Calculations on Al4S2TeSe3 (P1) with r2SCAN meta-GGA yield a cell volume of 257.5 Å³, a number of formula units Z of 1 and a volume per atom of 25.75 Å³.
With DFT (PBEsol), we obtain for SrPdCu2 (R-3m) a cell volume (hexagonal axes, 12 atoms) of 240.4 Å³ and a volume per atom of 20.03 Å³.
Calculations on Ti3MoAl2 (P-3m1) with DFT (PBEsol) yield a cell volume of 93.75 Å³ and a number of formula units Z of 1.
Calculations on Cu2InGaTe4 (Amm2) with DFT (PBEsol) yield a cell volume of 450.8 Å³ and a number of formula units Z of 2.